First-principles data

Formula	Space group	Functional	Result
Sr3Au4Ge4	Immm	r2SCAN meta-GGA	DOS at EF with SOC 0.44 per eV per atom
monoclinic C5H13NO	#14	HSE06 hybrid DFT	calculated smallest direct band-gap energy Eg,dir 6.57 eV; calculated Eg (with SOC) 6.56 eV